Simulation summary

According to r²SCAN, Na₂SrP₄O₁₂ (space group P4/nbm, #125) has a Fröhlich coupling constant α for electrons of 3.23, an electron polaron binding energy Ep of 176 meV, a polaron mass for electrons of 1.0 m_0, a hole Fröhlich coupling constant of 6.64 and a mean longitudinal optical phonon energy of 52 meV. According to r²SCAN, Ruddlesden-Popper Ba₂SnO₄ has a Fröhlich coupling constant α for electrons of 1.99, an electron polaron binding energy Ep of 109 meV, a polaron mass for electrons of 0.58 m_0 and a mean longitudinal optical phonon energy of 53 meV. At the r²SCAN level, Sr4CaAu2O8 (space group I4/mmm) shows a Fröhlich coupling constant α for electrons of 2.90, an electron polaron binding energy Ep of 121 meV, a polaron mass for electrons of 1.3 m_0, a hole Fröhlich coupling constant of 4.46, a polaron binding energy for holes of 192 meV and a m_pol (holes) of 5.3 m_0. According to r²SCAN, 2H-SiC has a Fröhlich coupling constant α for electrons of 0.330, an electron polaron binding energy Ep of 40 meV, a polaron mass for electrons of 0.38 m_0, a hole Fröhlich coupling constant of 0.562, a polaron binding energy for holes of 68 meV and a m_pol (holes) of 1.3 m_0. According to r2SCAN+rVV10 and r2SCAN, WMo₂Se₆ (space group P6̄m2, #187) has a Fröhlich coupling constant α for electrons of 0.024, an electron polaron binding energy Ep of 0.84 meV, a polaron mass for electrons of 0.61 m_0 and a mean longitudinal optical phonon energy of 35 meV. According to r2SCAN+rVV10 and r2SCAN, SrSe₂F₁₀ (space group C2/c, #15) has a Fröhlich coupling constant α for electrons of 7.18, a hole Fröhlich coupling constant of 10.1 and a mean longitudinal optical phonon energy of 48 meV. At the r²SCAN level, Cu₃VTe₂S₂ (space group Cmm2, #35) shows a Fröhlich coupling constant α for electrons of 0.187, an electron polaron binding energy Ep of 5.0 meV, a polaron mass for electrons of 1.5 m_0, a hole Fröhlich coupling constant of 0.106, a polaron binding energy for holes of 2.8 meV and a m_pol (holes) of 0.48 m_0. According to r2SCAN+rVV10 and r2SCAN, BaLaAgSeS₂ (space group Cmcm, #63) has a Fröhlich coupling constant α for electrons of 2.45, an electron polaron binding energy Ep of 64 meV, a polaron mass for electrons of 1.6 m_0, a hole Fröhlich coupling constant of 2.23, a polaron binding energy for holes of 58 meV and a m_pol (holes) of 1.2 m_0.